{"compound": "HgZn3S4", "space_group": "Pmn21", "method": "r²SCAN", "heat capacity per unit mass at constant volume and 298 K [J/(g K)]": 0.347}
{"compound": "orthorhombic SnPbGe4", "space_group": "Imm2", "method": "HSE06", "remark": "without LO-TO splitting", "maximum zone-center phonon frequency (no LO-TO splitting) [cm-1]": 278}
{"compound": "tetragonal Rb3PdF5", "space_group": "P4/mbm", "method": "r²SCAN", "energy above the convex hull [meV per atom]": 8, "cohesive energy [eV/atom]": 3.67, "crystallographic density Dx [g cm⁻³]": 4.32}
{"compound": "3R-NbS2", "space_group": "R3m", "method": "r2SCAN+rVV10 shifted to the HSE06 gap", "no(589 nm)": 3.07, "nc(589 nm)": 2.54}
{"compound": "monoclinic AlTaW2O8", "space_group": "P2/c", "method": "r2SCAN+U shifted to the HSE06 gap", "n(0)": 2.42, "electronic contribution to the dielectric constant": 5.85, "refractive index at 589 nm": 2.58, "double refraction at long wavelengths": 0.109, "optical birefringence at 589 nm": 0.099, "E_onset (direct absorption, α = 1/μm) [eV]": 1.54}
{"compound": "monoclinic C6H5IO", "space_group": "P21/c", "method": "r2SCAN+rVV10", "crystallographic density Dx [g cm⁻³]": 2.51}
{"compound": "monoclinic Sr2IrInO6", "space_group": "C2/m", "system": "(001) in-plane biaxial strain of -0.75%", "method": "MACE-MPA-0 (machine-learned potential)", "average volume per atom [A^3/atom]": 13.5}
{"compound": "monoclinic Ir3Te2Se4", "space_group": "C2/m", "method": "r²SCAN", "plasma energy [eV]": 2.05, "rms electron group velocity at EF [×10⁵ m/s]": 3.26, "resistivity–mean free path product (ρλ) [×10⁻¹⁶ Ω m²]": 43.2, "smallest principal plasma frequency [eV]": 1.18, "maximum plasma energy ħω_p [eV]": 2.50, "ρλ along the most favorable axis [×10⁻¹⁶ Ω m²]": 27.7}